LaOsSi in P4/nmm | r²SCAN | volume of the conventional unit cell: 130.7 Å³ | number of atoms in the cell: 6
monoclinic Cu2CdGeTeS3 in No. 8 | HSE | volume of the conventional unit cell: 353.4 Å³ | number of formula units Z: 2 | volume per atom: 22.09 Å³
orthorhombic YNi in No. 63 | r²SCAN | volume of the conventional unit cell: 160.8 Å³ | number of formula units Z: 4 | volume per atom: 20.10 Å³
τ-Ni21B6Sb2 | r²SCAN | volume of the conventional unit cell (Z = 4): 1155 Å³ | volume per atom: 9.960 Å³
tetragonal elemental bismuth (Bi) in No. 141 | r2SCAN+rVV10 | volume of the conventional unit cell (4 atoms): 131.5 Å³
Nb2CuC in P63/mmc | SevenNet-l3i5 (machine-learned potential) | volume of the conventional unit cell: 115.1 Å³ | number of atoms in the cell: 8
rock-salt InP in Fm-3m | r²SCAN | volume of the conventional unit cell: 165.8 Å³ | number of formula units Z: 4
rhombohedral BiInAsSb in No. 160 | GGA-PBEsol | volume of the conventional unit cell (hexagonal axes): 322.6 Å³ | number of atoms in the cell: 12 | volume per atom: 26.88 Å³